Simulation summary

According to r²SCAN, KCdAs3O6 (space group P3c1) has a net moment per formula unit of 0.00 μB. At the r²SCAN level, HfTi2N4 (space group Pnma) shows a total spin moment of 0.00 μB per formula unit. At the TPSS level, NaMnO2 (space group P-1) shows a magnetic moment of 0.00 μB/formula unit. At the r²SCAN level, CrTi2O6 (space group Cmmm) (remark: the magnetic order is undecided) shows a net magnetic moment of 2.00 μB/formula unit. According to r²SCAN, BaCdAs (space group Cmcm) has a total magnetic moment per formula unit of 0.00 μB. According to r²SCAN, Pm2Pd6B (space group P4/mmm) (remark: 4f moments left out) has a magnetic moment of 0.00 μB/formula unit. At the GGA-PBE level, RaCl2 (space group Fm-3m) shows a magnetic moment of 0.00 μB/formula unit. According to r²SCAN, CsMo14Bi4 (space group P4/mmm) has a net moment per formula unit of 0.00 μB. At the r²SCAN level, Na3BiMg2O6 (space group C2/m) shows a magnetic moment per formula unit of 0.00 μB. According to r²SCAN, ScRh2Sn2 (space group P4/nmm) has a net magnetic moment of 0.00 μB/formula unit. According to r2SCAN+U, Ba2FeGe2O7 (space group P-421m) has a total spin moment of 0.00 μB per formula unit. At the r2SCAN+D4 level, CuScS2 (space group P3m1) shows a magnetic moment per formula unit of 0.00 μB.